Simulation summary

* Sn<sub>5</sub>O<sub>6</sub> (space group C2/c): r2SCAN meta-GGA volume of the unit cell (Z = 4) 789.8 Å³
* ordered CdSe<sub>0.25</sub>S<sub>0.75</sub> (space group P-43m): PET-OMat-S (machine-learned potential) volume of the unit cell 216.4 Å³, number of atoms in the cell 8, volume per atom 27.05 Å³
* Mg<sub>2</sub>SnSiAs<sub>4</sub> (space group I-4): MACE-MPA-0 (machine-learned potential) volume of the unit cell 418.1 Å³, number of formula units Z 2
* TiTaRhIr (space group I-4m2): r2SCAN meta-GGA volume of the unit cell 122.6 Å³, number of atoms in the cell 8